r2SCAN+U gives Sr2CoMoO6 in C2/m a unit cell volume of 247.8 Å³ and a number of formula units Z of 2.

r2SCAN gives In3PAs2 in I-4m2 a unit-cell volume of 329.9 Å³, a number of atoms in the cell of 12 and a volume per atom of 27.49 Å³.

vdW-DF-cx predicts that SbH3 in Ama2 has a unit cell volume of 294.4 Å³ and a number of formula units Z of 4.

r2SCAN predicts that Dy4VMn3B16 in Pm has a cell volume (24 atoms) of 232.6 Å³.

WC predicts that LiZrIrSi in F-43m has a unit cell volume (Z = 4) of 234.1 Å³.

r2SCAN gives Nb2RuPd in P4/mmm a conventional cell volume of 63.44 Å³ and a number of formula units Z of 1.

r2SCAN predicts that Sr2Cu5Zn4 in Fmmm has a volume of the conventional unit cell of 788.0 Å³ and a number of atoms in the cell of 44.

PET-MAD-S 1.6 (machine-learned potential) gives Au8CuIn2 in Immm a unit cell volume of 409.4 Å³, a number of atoms in the cell of 22 and a volume per atom of 18.61 Å³.

PET-MAD-S 1.6 (machine-learned potential) predicts that HfGeSi4N8 in I-4 has a unit cell volume of 299.2 Å³ and a number of atoms in the cell of 28.

r2SCAN gives MgAs2 in Pna21 a conventional cell volume of 322.2 Å³ and a number of formula units Z of 4.

r2SCAN+rVV10 gives Hg3Au2S4 in I222 a unit cell volume of 441.5 Å³, a number of formula units Z of 2 and a volume per atom of 24.53 Å³.

PET-OMat-S (machine-learned potential) gives alpha-MnS in Fm-3m (remark: not the ground state) a unit cell volume of 123.0 Å³ and a number of formula units Z of 4.